Li4CrReO6 in C2; DFT-r2SCAN; mean combined spin moment of each Cr atom and the polarization it induces 2.89 μB; mean combined spin moment of each Re atom and the polarization it induces 1.87 μB
Sr2FeSbO6 in P2_1/c; DFT-r2SCAN; mean combined spin moment of each Fe atom and the polarization it induces 4.92 μB
La2MgFe2 in Cmmm; DFT-r2SCAN; mean combined spin moment of each Fe atom and the polarization it induces 2.04 μB
WFeAl in I4mm; DFT-r2SCAN; mean combined spin moment of each Fe atom and the polarization it induces 1.29 μB
CdCrF6 in R-3; r2SCAN+U; mean combined spin moment of each Cr atom and the polarization it induces 2 μB
BaRuF6 in P-1; DFT-r2SCAN; mean combined spin moment of each Ru atom and the polarization it induces 2 μB
Ba3RhO5 in P4/mbm; DFT-r2SCAN; mean combined spin moment of each Rh atom and the polarization it induces 3 μB
FeScTeO6 in P4_2nm; r2SCAN+U; mean combined spin moment of each Fe atom and the polarization it induces 5 μB
Ca2CuO2F2 in I4/mmm; DFT-r2SCAN; mean combined spin moment of each Cu atom and the polarization it induces 0.57 μB
Cu3Ni(OH)6Cl2 in R-3m; r2SCAN+U; mean combined spin moment of each Cu atom and the polarization it induces 1 μB; mean combined spin moment of each Ni atom and the polarization it induces 2 μB
Y5Zr4Co4 in I4/m; DFT-r2SCAN; mean combined spin moment of each Co atom and the polarization it induces 0.83 μB
VP2O7 in C2/c; r2SCAN+U; mean combined spin moment of each V atom and the polarization it induces 1 μB
RbFe2S3 in Cmcm; DFT-r2SCAN; mean combined spin moment of each Fe atom and the polarization it induces 3.72 μB
NaMnPdO4 in Imma; DFT-r2SCAN; mean combined spin moment of each Mn atom and the polarization it induces 3.95 μB
SrAgCrSe3 in P2_1/m; DFT-r2SCAN; mean combined spin moment of each Cr atom and the polarization it induces 3 μB
CaCoGa2 in Cmcm; DFT-r2SCAN; mean combined spin moment of each Co atom and the polarization it induces 0.59 μB
Na3Cr3SiS8 in R-3m; DFT-r2SCAN; mean combined spin moment of each Cr atom and the polarization it induces 3 μB
ScMnP in P-62m; DFT-r2SCAN; mean combined spin moment of each Mn atom and the polarization it induces 2.89 μB
Cu2ScCrO4 in P-3m1; r2SCAN+U; mean combined spin moment of each Cr atom and the polarization it induces 3 μB
La3Ga2CrO9 in P-3m1; r2SCAN+U; mean combined spin moment of each Cr atom and the polarization it induces 3 μB
C8H16CuN8Ni in P-1; r2SCAN+rVV10; mean combined spin moment of each Cu atom and the polarization it induces 1 μB
Cu2MnO4 in Fdd2; r2SCAN+U; mean combined spin moment of each Mn atom and the polarization it induces 4 μB
Nb2VCo3 in P6_3/mmc; DFT-r2SCAN; mean combined spin moment of each Co atom and the polarization it induces 1.14 μB
Ba2TaVO6 in I4/mmm; DFT-r2SCAN; mean combined spin moment of each V atom and the polarization it induces 1.94 μB
TiFeAs in P-62m; DFT-r2SCAN; mean combined spin moment of each Fe atom and the polarization it induces 1.8 μB
CaFe4Si6 in I-42m; DFT-r2SCAN; mean combined spin moment of each Fe atom and the polarization it induces 0.61 μB